First-principles data

vdW-DF3-opt2 gives InAlTe3 (space group C2/m) a ΔE$_f$ of -0.28 eV atom⁻¹.
r2SCAN gives orthorhombic Rb$_2$Li$_3$GaO$_4$ (space group Ibam) an ion-clamped dielectric constant of 2.89, a frequency of the lowest Γ-point optical mode of 61 1/cm and a highest zone-centre vibrational frequency including the LO shift of 681 1/cm.